DFT results

When FeLa₃O₈Sn (Cmcm) is calculated with PBE+U, the cell volume V is 801.3 Å³ and the number of atoms in the cell is 52. When orthorhombic perovskite magnesium metagermanate is calculated with DFT-r2SCAN, the unit cell volume is 183.3 Å³ and the number of formula units Z is 4. When O₄SiSn (Cmmm) is calculated with DFT-PBEsol, the volume of the conventional unit cell (12 atoms) is 119.4 Å³ and the volume per atom is 9.952 Å³. When Ga2Al2AsSb3 (R3m) is calculated with HSE03, the volume of the conventional unit cell (hexagonal axes) is 666.2 Å³ and the number of atoms in the cell is 24. When AsBaLi (P6₃/mmc) is calculated with DFT-PBEsol, the unit cell volume (Z = 2) is 158.1 Å³. We ran DFT-r2SCAN on Sc2HfCdC (P4/mmm) and found that its volume of the conventional unit cell (Z = 1) is 92.43 Å³ and its volume per atom is 18.49 Å³. We ran SevenNet-0 (machine-learned potential) on Sc2SnN (R-3m) and found that its unit cell volume (hexagonal axes) is 206.9 Å³ and its number of formula units Z is 3. When TiHfW2N4 (Pmm2) is calculated with MACE-MPA-0 (machine-learned potential), the cell volume V (8 atoms) is 82.78 Å³ and the volume per atom is 10.35 Å³. We ran DFT-r2SCAN on Al₇Pt₄Y₃ (Immm) and found that its volume of the unit cell (Z = 2) is 516.3 Å³. We ran DFT-r2SCAN on CaN₄PuY₂ (P2/m) and found that its volume of the unit cell (Z = 1) is 118.4 Å³. When AgIr (P6̄m2) is calculated with PET-OMat-S (machine-learned potential), the unit cell volume is 31.86 Å³ and the number of formula units Z is 1. We ran r2SCAN+D3(BJ) on yttrium scandate (YScO₃) (Imma) and found that its unit-cell volume is 247.7 Å³, its number of formula units Z is 4 and its volume per atom is 12.39 Å³. We ran MACE-MPA-0 (machine-learned potential) on Ag₂Ga₂SeTe₃ (Fmm2) and found that its cell volume V is 838.8 Å³, its number of formula units Z is 4 and its volume per atom is 26.21 Å³. We ran PBEsol+D3(BJ) on As₂BGa (P4̄m2) and found that its cell volume (Z = 1) is 70.12 Å³. When CsIn₃Te₅ (Cm) is calculated with DFT-PBE, the unit cell volume is 758.7 Å³, the number of formula units Z is 2 and the volume per atom is 42.15 Å³. We ran DFT-r2SCAN on Dy₆Ni₂Si (Immm) and found that its conventional cell volume is 859.7 Å³, its number of atoms in the cell is 36 and its volume per atom is 23.88 Å³.